First-principles data

1. tetragonal Ti2FePdSb2 (space group I-42d): DFT-r2SCAN volume of the unit cell 437.0 Å³, number of formula units Z 4
2. monoclinic AsOFCl2 (space group P2_1/c): HSE06+D3 volume of the unit cell 485.6 Å³, number of formula units Z 4, volume per atom 24.28 Å³
3. NbAu5 (space group Cmmm): MS0 volume of the unit cell (Z = 2) 203.6 Å³
4. orthorhombic ZnGaNS (space group Pmc2_1): DFT-HSE06 volume of the unit cell 121.4 Å³, number of formula units Z 2
5. tetragonal CuSiP2 (space group I-42d): DFT-r2SCAN volume of the unit cell 283.7 Å³, number of formula units Z 4
6. cubic KSrFe2O6 (space group Fm-3m): DFT-r2SCAN volume of the unit cell (Z = 4) 440.0 Å³, volume per atom 11.00 Å³
7. epsilon-tetramanganese nitride: DFT-r2SCAN volume of the unit cell (Z = 1) 62.70 Å³
8. tetragonal La2ScAlO6 (space group P4/mbm): SevenNet-l3i5 (machine-learned potential) volume of the unit cell 245.6 Å³, number of atoms in the cell 20
9. body-centered tetragonal lithium nitridoborate: DFT-r2SCAN volume of the unit cell (48 atoms) 443.0 Å³
10. NiAs-type PtSn (space group P63/mmc): r²SCAN+SOC volume of the unit cell 80.95 Å³, number of atoms in the cell 4, volume per atom 20.24 Å³
11. monoclinic Li3Co5O10 (space group C2/m): r²SCAN+U volume of the unit cell (36 atoms) 322.2 Å³, volume per atom 8.950 Å³
12. rhombohedral Ca4MgTe5 (space group R-3m): GAM volume of the unit cell (hexagonal axes) 990.2 Å³, number of atoms in the cell 30
13. orthorhombic CoPt5 (space group Amm2): DFT-r2SCAN volume of the unit cell 179.1 Å³, number of atoms in the cell 12
14. ZrCu2In (space group Fm-3m): PET-OMAD-S (machine-learned potential) volume of the unit cell (Z = 4) 255.2 Å³
15. tetragonal CaPt3Ga4 (space group P4/mmm): DFT-r2SCAN volume of the unit cell (Z = 1) 147.5 Å³, volume per atom 18.44 Å³
16. tetragonal TiHfPd6 (space group P4/mmm): SevenNet-0 (machine-learned potential) volume of the unit cell 125.8 Å³, number of formula units Z 1